Calculated properties

1L-MoS$_{2}$ contacted by RuO$_{2}$(110); r²SCAN+rVV10; unrelaxed work of separation 0.440 J/m²; spacing 2.34 Å; work function of the contact 5.51 eV; change of vacuum level on adding the sheet -0.124 eV
Chevrel-phase LaMo$_{6}$Se$_{8}$; r²SCAN; states at the Fermi level 0.51 per eV per atom
P4 Ti1 W3(10$\bar{1}$) (Pm); r²SCAN; surface energy 1.55 J/m²
trirutile Ta$_{2}$VO$_{6}$(001), top layer a half-occupied layer of VO$_{2}$, then TaO$_{2}$; r²SCAN+U; calculated gap at face 0.85 eV
ordered AlAs$_{0.2}$Sb$_{0.8}$ (R3m); GGA-PBEsol; energy of formation -0.15 eV per atom
O5 P1 Rb1 V1 (P2$_{1}$2$_{1}$2$_{1}$), evaluated at temperature T = 300 K; r²SCAN+U; isochoric heat capacity 1.83 MJ/(m³ K)
Re1 S1 Te1 (P$\bar{1}$), 2D sheet, 2L; r²SCAN+D3(BJ); cleavage energy 0.45 J/m²
Cl6 Fr1 W1 (C2/c); r²SCAN+U+rVV10; field gradient Vzz (Fr) -5.67 ×10²¹ V/m²; field gradient's asymmetry (Fr) 0.05; field gradient Vzz (W) 28.7 ×10²¹ V/m²; field gradient's asymmetry (W) 0.65